tetragonal RhLaGe [No. 109] by PBEsol → unit-cell volume 263.6 Å³, number of atoms in the cell 12
cubic Al3Cu [No. 221] by PBE → unit-cell volume (Z = 1) 60.45 Å³
tetragonal Ni3Ru3MoTi [No. 99] by PBEsol → unit-cell volume 101.3 Å³, number of formula units Z 1
CaAl2Se4 [I422] by HSEsol → unit-cell volume 342.2 Å³, number of atoms in the cell 14